Simulation summary

YSn2N3 (I4/mmm, #139)
functional: r2SCAN meta-GGA
unit cell volume (12 atoms): 173.4 Å³

Ag2CdSiSe2Te2 (Cm)
functional: HSE06 hybrid DFT
unit cell volume: 917.1 Å³
number of formula units Z: 4

ordered Ga0.2Al0.8P0.2As0.8 (Imm2, #44)
functional: DFT (PBEsol)
unit cell volume (20 atoms): 445.8 Å³

nickel monoaluminide (NiAl) (R-3m, #166)
functional: SevenNet-0 (machine-learned potential)
unit cell volume (hexagonal axes, 6 atoms): 75.03 Å³